Calculated properties

With DFT-r2SCAN, we obtain for Sr7Sn3N2 (Cmmm) a mean Bader basin volume (Sr) of 21.2 Å³, a mean Bader basin volume (Sn) of 52.9 Å³ and a mean Bader basin volume (N) of 21.3 Å³.